Sr5OS4 (I4) was studied in r²SCAN+rVV10 and r²SCAN (remark: signs depend on the cell's orientation), where its piezoelectric stress coefficient (e14) equals -0.01 C/m², its piezoelectric stress coefficient (e15) equals 0.00 C/m², its piezoelectric stress coefficient (e31) equals -0.04 C/m² and its piezoelectric stress coefficient (e33) equals 0.56 C/m².
Within r²SCAN+rVV10 and r²SCAN, AsBiN (Cm) (remark: signs depend on the cell's orientation) is found to have a piezoelectric stress coefficient (e11) of -0.06 C/m², a piezoelectric stress coefficient (e12) of 0.04 C/m², a piezoelectric stress coefficient (e13) of -0.03 C/m², a piezoelectric stress coefficient (e15) of 0.03 C/m², a piezoelectric stress coefficient (e24) of 0.02 C/m² and a piezoelectric stress coefficient (e26) of 0.05 C/m².
Within r²SCAN and HSE06, CuO8W2Zn (P1) (remark: signs depend on the cell's orientation) is found to have a piezoelectric stress coefficient (e11) of -0.47 C/m², a piezoelectric stress coefficient (e12) of -0.10 C/m², a piezoelectric stress coefficient (e13) of -0.45 C/m², a piezoelectric stress coefficient (e14) of -0.54 C/m², a piezoelectric stress coefficient (e15) of -0.38 C/m² and a piezoelectric stress coefficient (e16) of -0.05 C/m².
Within r²SCAN+rVV10 and r²SCAN, Ga2MgTe4 (I-42m) (remark: signs depend on the cell's orientation) is found to have a piezoelectric stress coefficient (e14) of -0.09 C/m² and a piezoelectric stress coefficient (e36) of -0.14 C/m².